First-principles data

ZrTiIr (Imma); PET-OMAD-S (machine-learned potential); unit-cell volume: 205.1 Å³; number of atoms in the cell: 12; volume per atom: 17.09 Å³
NaO10Te4Y (P4_2/nbc); optB86b-vdW; unit cell volume (64 atoms): 1077 Å³
ordered In0.75Al0.25P0.5Sb0.5 (Amm2); r2SCAN meta-GGA; unit cell volume: 459.7 Å³; number of atoms in the cell: 16
NiCu6 (R-3); GFN1-xTB (tight binding); cell volume V (hexagonal axes, 21 atoms): 285.5 Å³
CKO (I4/mmm); r2SCAN meta-GGA; unit cell volume: 194.2 Å³; number of atoms in the cell: 12
C10H16ClNO4 (P2_1/m); r2SCAN+rVV10; unit cell volume: 561.9 Å³; number of formula units Z: 2
AuGaSe2 (I-42d); DFT-LDA; cell volume V: 376.9 Å³; number of atoms in the cell: 16
BiBr4Cu (R-3m); MS2; cell volume V (hexagonal axes): 509.2 Å³; number of formula units Z: 3
Ag2CaO4 (I4_1/a); r2SCAN+U; unit cell volume (Z = 4): 354.8 Å³
AlAsPSb (P3m1); PET-OMat-S (machine-learned potential); unit-cell volume (Z = 1): 113.6 Å³
Nb11W (Immm); r2SCAN meta-GGA; unit cell volume (Z = 2): 427.4 Å³
ordered Ba0.5Sr0.5Cu2O3 (C2/m); DFT-LDA; cell volume: 324.9 Å³; number of atoms in the cell: 24; volume per atom: 13.54 Å³
Br2Cl4K2Mn (I4/mmm); DFT (PBEsol); unit cell volume (18 atoms): 470.1 Å³
LuPd2 (I4/mmm); r2SCAN meta-GGA; unit-cell volume: 108.4 Å³; number of atoms in the cell: 6; volume per atom: 18.07 Å³
neptunium dodecaboride (Fm-3m); HISS; unit cell volume (Z = 4): 410.7 Å³
CaCl4CsK (I4mm); r2SCAN+rVV10; unit-cell volume (Z = 2): 462.8 Å³
tantalum(IV) oxide (I4_1/amd); SevenNet-0 (machine-learned potential); volume of the conventional unit cell: 149.7 Å³; number of formula units Z: 4
I5Te8Y7 (Imm2); r2SCAN+rVV10; volume of the conventional unit cell (Z = 2): 1721 Å³
AgZr (R-3m); EAM (force field); cell volume (hexagonal axes, Z = 3): 122.4 Å³
CuHg2AlSe4 (I-4); r2SCAN meta-GGA; conventional cell volume (Z = 2): 404.3 Å³; volume per atom: 25.27 Å³
NbSi8Ti3 (Cm); PET-OMat-S (machine-learned potential); unit cell volume (24 atoms): 349.8 Å³
Nb2ReS8Ta (P2/m); r2SCAN+D3(BJ); volume of the unit cell (12 atoms): 229.2 Å³
Sc2PdCu (Fm-3m); r2SCAN meta-GGA; cell volume: 279.4 Å³; number of formula units Z: 4
lanthanum orthotantalate (Cmc2_1); HSE06 hybrid DFT; unit cell volume: 328.6 Å³; number of atoms in the cell: 24
Cu3Lu5NiY (P4mm); r2SCAN meta-GGA; volume of the unit cell (Z = 1): 211.4 Å³
NbO6PbSnZr (Imm2); DFT (PBEsol); unit cell volume (20 atoms): 277.5 Å³
CaAu2 (Imma); PET-OMat-S (machine-learned potential); cell volume V (Z = 4): 276.0 Å³
Bi2ScV2Zr (I4mm); r2SCAN+SOC; unit cell volume: 249.0 Å³; number of formula units Z: 2
AlInGa2O6 (R3); DFT (PBE); unit-cell volume (hexagonal axes, 30 atoms): 313.0 Å³
Ag6AlCo (P4/mmm); DFT (PBEsol) (remark: not the ground state); unit cell volume: 125.8 Å³; number of formula units Z: 1
thorium brannerite (ThTi2O6); DFT (PBEsol); unit-cell volume: 228.6 Å³; number of atoms in the cell: 18
CoFe5Ni4 (P2/m); MEAM (force field); unit-cell volume (10 atoms): 115.0 Å³